Simulation summary

tetragonal NbMoGa6 in #123
functional: PBEsol+DMFT
Sommerfeld parameter γ: 17.128 mJ/(mol K²)

Zr3SiO8 in I-42m
functional: r2SCAN, harmonic, at constant volume
harmonic heat capacity C_V at 298 K (r2SCAN): 211 J/(mol K)

monoclinic Zr5TaRh6 in #12
functional: r²SCAN
E above hull: 0.0 meV per atom
cohesive energy per atom: 6.58 eV atom⁻¹
density of states at the Fermi level: 0.45 per eV per atom
γ_band: 12.8 mJ/(mol K²)
crystallographic density D_x: 9.74 g/cm³
ΔE_f with SOC: -0.824 eV atom⁻¹

Sc2Ni2Cu in Immm
functional: r²SCAN
E above hull: 1 meV per atom
cohesive energy per atom: 4.66 eV atom⁻¹
density of states at the Fermi level: 0.60 per eV per atom
γ_band: 7.10 mJ/(mol K²)
crystallographic density D_x: 5.91 g/cm³

tetragonal V2CuAl in #139
functional: r²SCAN
E above hull: 13 meV per atom
cohesive energy per atom: 4.45 eV atom⁻¹
density of states at the Fermi level: 0.50 per eV per atom
γ_band: 4.72 mJ/(mol K²)
crystallographic density D_x: 5.95 g/cm³

tetragonal MgHf2Ni9 in #123, biaxially strained by +0.8% in the (001) plane
functional: PBEsol+DMFT
Sommerfeld parameter γ: 42.12 mJ/(mol K²)

orthorhombic Al4Ru2CoCu in #38, using the Ti4Ru2CoCu cell parameters
functional: PBEsol+DMFT
Sommerfeld parameter γ: 9.984 mJ/(mol K²)

tetragonal PdPtNi2GeSi in #99
functional: PBEsol+DMFT
Sommerfeld parameter γ: 2.484 mJ/(mol K²)

La2Ni2AsP in P-6m2
functional: PBEsol+DMFT
Sommerfeld parameter γ: 6.918 mJ/(mol K²)

Zr2PdAuGa2 in P-6m2, 1 + 1 superlattice
functional: PBEsol+DMFT
Sommerfeld parameter γ: 8.274 mJ/(mol K²)

PtSi3As2 in P1
functional: r²SCAN
isochoric molar heat capacity at 50 K: 24.6 J/(mol K)
isochoric molar heat capacity at 100 K: 64.2 J/(mol K)
isochoric molar heat capacity at 200 K: 111.0 J/(mol K)
isochoric molar heat capacity at 298 K: 129.6 J/(mol K)
isochoric molar heat capacity at 600 K: 144.0 J/(mol K)
isochoric molar heat capacity at 1000 K: 147.6 J/(mol K)

trigonal SnGeTe3 in #162
functional: r2SCAN+rVV10
E above hull: 0.0 meV per atom
cohesive energy per atom: 3.17 eV atom⁻¹
density of states at the Fermi level: 0.43 per eV per atom
γ_band: 5.10 mJ/(mol K²)
crystallographic density D_x: 6.00 g/cm³
ΔE_f with SOC: -0.157 eV atom⁻¹

cubic Fe2NbSn in #225
functional: r²SCAN
E above hull: 66 meV per atom
cohesive energy per atom: 4.77 eV atom⁻¹
density of states at the Fermi level: 0.40 per eV per atom
γ_band: 3.80 mJ/(mol K²)
crystallographic density D_x: 8.99 g/cm³
ΔE_f with SOC: -0.017 eV atom⁻¹

monoclinic Co2TeSe3 in #12
functional: r2SCAN+rVV10
E above hull: 51 meV per atom
cohesive energy per atom: 3.70 eV atom⁻¹
density of states at the Fermi level: 0.48 per eV per atom
γ_band: 6.84 mJ/(mol K²)
crystallographic density D_x: 7.04 g/cm³
ΔE_f with SOC: -0.271 eV atom⁻¹

SrCaRu in C2/m
functional: r2SCAN+rVV10
E above hull: 107 meV per atom
cohesive energy per atom: 3.51 eV atom⁻¹
density of states at the Fermi level: 0.76 per eV per atom
γ_band: 5.37 mJ/(mol K²)
crystallographic density D_x: 3.76 g/cm³

Ti2NbIn in Fm-3m
functional: PBEsol+DMFT
Sommerfeld parameter γ: 9.464 mJ/(mol K²)